1. ilmenite-type TiSnO<sub>3</sub> (R-3, no. 148), Ti-on-Sn antisite: r²SCAN+rVV10 with HSE06 band edges (remark: further charges may be stable) zero-phonon transition energy for hole capture by the q = +1 defect 1.28 eV, relaxation energy for hole capture in charge state +1 0.80 eV, mean energy of the phonons coupled to hole capture by a centre of charge +1 71 meV, lower bound on the Huang–Rhys factor S for hole capture in charge state +1 11.3, classical barrier height E<sub>b</sub> for nonradiative h⁺ capture at q = +1 0.07 eV
2. Co8 Fe1 (I4/mmm, no. 139): r²SCAN modulus of rigidity (G) 81 GPa, elastic modulus 215 GPa
3. Au1 Cr1 Pd3 (C2/c, no. 15), spins antiparallel between neighbouring (001) planes: r²SCAN (remark: doubtful: it includes the strain energy of another functional's geometry) energy referenced to the state obtained from a ferromagnetic (FM) initial guess -112.9 meV per Cr atom
4. Mo2 Nb1 Ru1 (F-43m, no. 216): mBEEF cell volume per atom 15.4 Å3/atom